First-principles data

Mg3Ti2TaN6 (space group C2/m) by DFT-r2SCAN => enthalpy of formation -1.5 eV/atom
film of Pa-3 PtAs₂(100) on Fdd2 Ba₃P₄(110) by r2SCAN+rVV10 => work of separation W_sep 1.19 J/m2, shortest interfacial contact distance 2.42 Å
Hg₃ZnS₄ (space group #215), Zn vacancy (VZn), in the growth environment that most promotes this defect by r2SCAN+rVV10 with HSE06 band edges (remark: further charges may be stable) => defect formation energy at mid-gap 1.58 eV
ZnSc8Hf6N15 (space group C2/m) by DFT-r2SCAN => net magnetization 0.0 μB per atom